Calculated properties

Hf2ZnAl5 (Pbam, orthorhombic); r²SCAN; volume of the unit cell 264.2 Å³; number of atoms in the cell 16
InGaS3 (Cmc21); r2SCAN+rVV10; unit-cell volume 445.8 Å³; number of formula units Z 4; volume per atom 22.29 Å³